Simulation summary

Task: estimate the r2SCAN meta-GGA result for Pr5Sn3 [I4/mcm].
Answer: nearest neighbours (Pr–Pr) 3.20 Å, nearest neighbours (Sn–Sn) 3.20 Å and nearest neighbours (Pr–Sn) 3.28 Å

Q: What does HSE06 hybrid DFT give for YbHgO2 [R-3m]?
A: The sizes of the largest moments within atomic spheres (Yb) is 0.97 μB.

Q: What does r2SCAN meta-GGA give for CsIrS₂ [#160]?
A: The mean electron mass is 0.50 m_e.

Task: estimate the r2SCAN meta-GGA result for La₆FeSn₂ [#189].
Answer: field gradient Vzz (Fe) -5.05 ×10²¹ V/m², field gradient's asymmetry (Fe) 0.10, field gradient Vzz (Sn) -0.73 ×10²¹ V/m² and field gradient's asymmetry (Sn) 0.49

Task: estimate the r2SCAN meta-GGA result for AgPd₃O₆ [#65].
Answer: interband ε2 (0.5 eV) 2.7, interband ε2 (0.75 eV) 2.1, interband ε2 (1 eV) 4.7, interband ε2 (1.25 eV) 8.8, interband ε2 (1.5 eV) 13 and interband ε2 (2 eV) 14

Q: What does HSE06+SOC give for p-type carriers in MgHg₂Te₃ [#36]?
A: The Seebeck coefficient at 300 K (doping 1e+18 per cm³) is 430 μV/K, the Seebeck coefficient at 300 K (doping 1e+19 per cm³) is 250 μV/K, the Seebeck coefficient at 300 K (doping 1e+20 per cm³) is 111 μV/K and the Seebeck coefficient at 300 K (doping 1e+21 per cm³) is 29 μV/K.

Task: estimate the r²SCAN+rVV10 result for monoclinic Ca₃V₂O₈ (11-2) grown on orthorhombic CaBr₂ (010).
Answer: work of separation 0.68 J/m², shortest distance across 2.35 Å and interface dipole -1.54 eV

Task: estimate the r2SCAN meta-GGA result for VNiSi [Pnma].
Answer: volume 12.2 Å³/atom